Compound, Space group, Functional, Unit cell volume (Z = 1) [Å³]
La4NiAu3Pb4, "P-43m, No. 215", r²SCAN, 339.7